{"compound": "SiO2 (silica)", "space_group": "I41/amd", "method": "r2SCAN+D4", "cell volume [Å³]": 101.9, "number of atoms in the cell": 12}
{"compound": "Cl6 Ga2 Zr1", "space_group": "Fm-3m", "method": "r2SCAN+D4", "cell volume V (Z = 4) [Å³]": 943.2}
{"compound": "Co2 Fe7", "space_group": "P-3m1", "method": "optPBE-vdW", "cell volume (9 atoms) [Å³]": 104.4}
{"compound": "I1 Li4 N1", "space_group": "P4/nmm", "method": "PET-MAD-S 1.6+D3(BJ) (machine-learned potential)", "unit cell volume [Å³]": 237.0, "number of formula units Z": 2, "volume per atom [Å³]": 19.75}
{"compound": "In2 Pd9 Sn1", "space_group": "P4/mmm", "method": "r2SCAN", "conventional cell volume (12 atoms) [Å³]": 192.0}
{"compound": "KCu(NO3)2", "space_group": "R-3", "method": "r2SCAN", "unit-cell volume (hexagonal axes, 30 atoms) [Å³]": 384.9}
{"compound": "defect chalcopyrite HgAl2Se4", "method": "r2SCAN+rVV10", "unit cell volume (14 atoms) [Å³]": 357.3}
{"compound": "Ga3 Mn1 Ru4", "space_group": "I4/mmm", "method": "r2SCAN", "volume of the unit cell [Å³]": 213.9, "number of atoms in the cell": 16}